{"compound": "orthorhombic BeCdSe2", "space_group": "Pna2_1", "system": "T/K = 300", "method": "DFT-r2SCAN", "cubic anharmonicity of the forces at classical thermal amplitudes as a percentage of the harmonic term": 20, "four-phonon share of heat-carrying phonon scattering in per cent": 10, "off-diagonal contribution to lattice thermal conductivity in percent": 2}
{"compound": "Ba2LaPaO6", "space_group": "P21/c", "system": "at 300 K", "method": "DFT-r2SCAN", "cubic anharmonicity of the forces at classical thermal amplitudes as a percentage of the harmonic term": 16, "four-phonon share of heat-carrying phonon scattering in per cent": 13, "off-diagonal contribution to lattice thermal conductivity in percent": 21}
{"compound": "orthorhombic Ba2Ge", "space_group": "Pnma", "system": "T/K = 600", "method": "DFT-r2SCAN", "cubic anharmonicity of the forces at classical thermal amplitudes as a percentage of the harmonic term": 30, "four-phonon share of heat-carrying phonon scattering in per cent": 17, "off-diagonal contribution to lattice thermal conductivity in percent": 32}
{"compound": "tetragonal EuFSbZn", "space_group": "P4/nmm", "system": "T/K = 300", "method": "DFT-r2SCAN", "cubic anharmonicity of the forces at classical thermal amplitudes as a percentage of the harmonic term": 24, "four-phonon share of heat-carrying phonon scattering in per cent": 11, "off-diagonal contribution to lattice thermal conductivity in percent": 4}
{"compound": "triclinic Co3La4NiO12", "space_group": "P-1", "system": "T/K = 300", "method": "r2SCAN+U", "cubic anharmonicity of the forces at classical thermal amplitudes as a percentage of the harmonic term": 15, "four-phonon share of heat-carrying phonon scattering in per cent": 7, "off-diagonal contribution to lattice thermal conductivity in percent": 14}